Compound & Space group & Case & Method & Remark & Result \\
\hline
NaGaTe2 & Pmc21 & - & r²SCAN & - & formation energy -0.68 eV per atom \\
Ta$_{5}$Cr$_{4}$Co & P4/mmm & - & GGA-PBEsol & - & density of states within about 0.2 eV of the Fermi level 0.780 states/eV per atom \\
Eu2Rh2Al8SiGe3 & I4mm & at 8 GPa & MACE-MPA-0 (machine-learned potential) & - & volume 17.2 Å³ per atom \\
Mn3NiPt12 & P4/mmm & - & r²SCAN & - & mean Bader basin volume (Mn) 9.5 Å³; mean Bader basin volume (Ni) 10.0 Å³; mean Bader basin volume (Pt) 16.5 Å³ \\
RhAu2Zn3 & P4/mmm & - & r²SCAN & - & bulk modulus 149 GPa \\
Ca$_{2}$MgAl$_{2}$Si$_{3}$O$_{12}$ & P1 & - & r²SCAN & - & mean Bader basin volume (Ca) 11.4 Å³; mean Bader basin volume (Mg) 4.5 Å³; mean Bader basin volume (Al) 3.4 Å³; mean Bader basin volume (Si) 2.8 Å³; mean Bader basin volume (O) 14.3 Å³ \\
Ag2CrO2(PO4) & C2/m & - & r²SCAN with spin–orbit coupling & - & spin magnetisation 0.10 T \\
Al3P2As & Imm2 & - & r²SCAN & - & calculated smallest direct gap 1.922 eV \\
niobium monosulfide (NbS) & P$\bar{6}$m2 & (10$\bar{1}$0) biaxial strain, ε = -1% & r²SCAN & without LO-TO splitting & highest zone-center phonon 374 cm⁻¹ \\
HgCd$_{2}$S$_{2}$Te & P3m1 & - & PET-MAD-S 1.6 (machine-learned potential) & - & elastic constant C44 12.09 GPa; Poisson's ratio (Hill average) 0.365; longitudinal speed of sound in a polycrystal 3.397 km/s; transverse speed of sound in a polycrystal 1.564 km/s; elastic Debye temperature 171.6 K \\
TlIn$_{5}$S$_{6}$ & P2$_{1}$/m & - & r²SCAN & - & magnetic moment 0.00 μB per atom \\
FrB3H8 & Cmcm & - & r²SCAN+rVV10 & - & energy above hull 33 meV/atom; density 3.13 g/cm³; formation energy with spin-orbit coupling -0.274 eV/atom \\
K$_{2}$SnHCl$_{5}$ & Cmc2$_{1}$ & - & r²SCAN+rVV10 & - & calculated band gap 2.88 eV \\
PdPt$_{4}$Cu & P4/mmm & - & r²SCAN & - & site moments (Pd) 0.26 μB; site moments (Cu) 0.03 μB \\
Ca$_{3}$Au$_{2}$Bi$_{2}$ & Cmmm & - & r²SCAN+rVV10 & - & states at the Fermi level per eV per atom of its element (Ca 3d) 0.20; states at the Fermi level per eV per atom of its element (Au 5d) 0.041; states at the Fermi level per eV per atom of its element (Bi 6s) 0.018; states at the Fermi level per eV per atom of its element (Bi 6p) 0.43 \\
MgHgSn$_{2}$P$_{4}$ & I$\bar{4}$ & - & r²SCAN+rVV10 & - & mean on site force constant (Mg) 106 N/m; mean on site force constant (Hg) 73 N/m; mean on site force constant (Sn) 185 N/m; mean on site force constant (P) 159 N/m \\